Calculated properties

When BiAu2Pd3 (P-3m1) is calculated with r²SCAN, the energy above the convex hull is 20 meV per atom, the cohesive energy (E_coh) is 3.74 eV atom⁻¹, the electronic density of states at the Fermi level N(E_F) is 0.40 per eV per atom, the γ_band is 5.70 mJ/(mol K²), the ρ is 14.58 g/cm3 and the SOC-corrected formation energy is -0.127 eV atom⁻¹.
When Sn2ScY3C (Immm) is calculated with r²SCAN, the energy above the convex hull is 12 meV per atom, the cohesive energy (E_coh) is 5.25 eV atom⁻¹, the electronic density of states at the Fermi level N(E_F) is 0.06 per eV per atom, the γ_band is 0.91 mJ/(mol K²), the ρ is 5.41 g/cm3 and the SOC-corrected formation energy is -0.890 eV atom⁻¹.
When Zn2Sc5Te (I4/mcm) is calculated with r²SCAN, the energy above the convex hull is 23 meV per atom, the cohesive energy (E_coh) is 3.71 eV atom⁻¹, the electronic density of states at the Fermi level N(E_F) is 0.59 per eV per atom, the γ_band is 11.20 mJ/(mol K²), the ρ is 4.72 g/cm3 and the SOC-corrected formation energy is -0.534 eV atom⁻¹.
We ran r²SCAN on SnZnAg6 (Amm2) and found that its energy above the convex hull is 41 meV per atom, its cohesive energy (E_coh) is 2.72 eV atom⁻¹, its electronic density of states at the Fermi level N(E_F) is 0.27 per eV per atom, its γ_band is 5.20 mJ/(mol K²), its ρ is 9.76 g/cm3 and its SOC-corrected formation energy is 0.027 eV atom⁻¹.
We ran r²SCAN+rVV10 on Sb4Te2Se (R-3m) and found that its energy above the convex hull is 4 meV per atom, its cohesive energy (E_coh) is 2.83 eV atom⁻¹, its electronic density of states at the Fermi level N(E_F) is 0.04 per eV per atom, its γ_band is 0.63 mJ/(mol K²), its ρ is 6.28 g/cm3 and its SOC-corrected formation energy is -0.128 eV atom⁻¹.
We ran r²SCAN on Sc4P3Se (Cmmm) and found that its energy above the convex hull is 8 meV per atom, its cohesive energy (E_coh) is 5.39 eV atom⁻¹, its electronic density of states at the Fermi level N(E_F) is 0.22 per eV per atom, its γ_band is 4.24 mJ/(mol K²) and its ρ is 3.82 g/cm3.
When Ir2La3Ge4 (C2/m) is calculated with r²SCAN, the energy above the convex hull is 16 meV per atom, the cohesive energy (E_coh) is 5.54 eV atom⁻¹, the electronic density of states at the Fermi level N(E_F) is 0.58 per eV per atom, the γ_band is 12.33 mJ/(mol K²), the ρ is 8.76 g/cm3 and the SOC-corrected formation energy is -0.919 eV atom⁻¹.
We ran r²SCAN on ordered Ta2Sn0.5Ge0.5C (P-6m2) and found that its energy above the convex hull is 82 meV per atom, its cohesive energy (E_coh) is 7.23 eV atom⁻¹, its electronic density of states at the Fermi level N(E_F) is 0.34 per eV per atom, its γ_band is 3.24 mJ/(mol K²), its ρ is 13.07 g/cm3 and its SOC-corrected formation energy is -0.456 eV atom⁻¹.
When In3AuSr (I4mm) is calculated with r²SCAN, the energy above the convex hull is 0.0 meV per atom, the cohesive energy (E_coh) is 3.05 eV atom⁻¹, the electronic density of states at the Fermi level N(E_F) is 0.37 per eV per atom, the γ_band is 4.35 mJ/(mol K²), the ρ is 7.90 g/cm3 and the SOC-corrected formation energy is -0.577 eV atom⁻¹.
When Ba3Pd4In7 (C2/m) is calculated with r²SCAN, the energy above the convex hull is 54 meV per atom, the cohesive energy (E_coh) is 3.43 eV atom⁻¹, the electronic density of states at the Fermi level N(E_F) is 0.44 per eV per atom, the γ_band is 14.6 mJ/(mol K²) and the ρ is 7.68 g/cm3.
When Al2Ga2Mg7 (C2/m) is calculated with r²SCAN, the energy above the convex hull is 72 meV per atom, the cohesive energy (E_coh) is 2.28 eV atom⁻¹, the electronic density of states at the Fermi level N(E_F) is 0.36 per eV per atom, the γ_band is 9.2 mJ/(mol K²) and the ρ is 2.71 g/cm3.
We ran r²SCAN on Ta2Nb2C3 (C2/m) and found that its energy above the convex hull is 8 meV per atom, its cohesive energy (E_coh) is 8.07 eV atom⁻¹, its electronic density of states at the Fermi level N(E_F) is 0.36 per eV per atom, its γ_band is 5.95 mJ/(mol K²), its ρ is 11.11 g/cm3 and its SOC-corrected formation energy is -0.695 eV atom⁻¹.
When Zn3Ir2Ca (Cmcm) is calculated with r²SCAN, the energy above the convex hull is 44 meV per atom, the cohesive energy (E_coh) is 3.84 eV atom⁻¹, the electronic density of states at the Fermi level N(E_F) is 0.41 per eV per atom, the γ_band is 5.88 mJ/(mol K²), the ρ is 9.69 g/cm3 and the SOC-corrected formation energy is -0.379 eV atom⁻¹.
When Pd2AcLiGe (I-4m2) is calculated with r²SCAN, the energy above the convex hull is 18 meV per atom, the cohesive energy (E_coh) is 4.18 eV atom⁻¹, the electronic density of states at the Fermi level N(E_F) is 0.55 per eV per atom, the γ_band is 6.45 mJ/(mol K²), the ρ is 8.58 g/cm3 and the SOC-corrected formation energy is -0.742 eV atom⁻¹.
When La6Mg3N (R-3m) is calculated with r²SCAN, the energy above the convex hull is 93 meV per atom, the cohesive energy (E_coh) is 3.67 eV atom⁻¹, the electronic density of states at the Fermi level N(E_F) is 0.88 per eV per atom, the γ_band is 20.7 mJ/(mol K²) and the ρ is 5.05 g/cm3.
We ran r²SCAN+rVV10 on V2Cr2InTe8 (Imm2) and found that its energy above the convex hull is 39 meV per atom, its cohesive energy (E_coh) is 3.54 eV atom⁻¹, its electronic density of states at the Fermi level N(E_F) is 0.18 per eV per atom, its γ_band is 5.6 mJ/(mol K²), its ρ is 6.17 g/cm3 and its SOC-corrected formation energy is -0.459 eV atom⁻¹.